Within r2SCAN, GeSi (P-6m2) is found to have a calculated energy band gap of 0.6 eV. In the lab, Si0.5Ge0.5 (alloy, amorphous) shows an optical gap of 1.45 eV (film, hydrogenated a-Si,Ge:H, about 50 at.% Ge, glow discharge, Tauc plot).
Bi2HgO4 (C2/m) was studied in HSE06, where its calculated energy band gap equals 3.0 eV.
Co2TaAs2 (P-3m1) (on the lattice of TaCo2P2) was studied in HSE06, where its calculated energy band gap equals 0.0 eV.
Within HSE06, FeVP2O8F2 (P-1) is found to have a calculated energy band gap of 2.5 eV.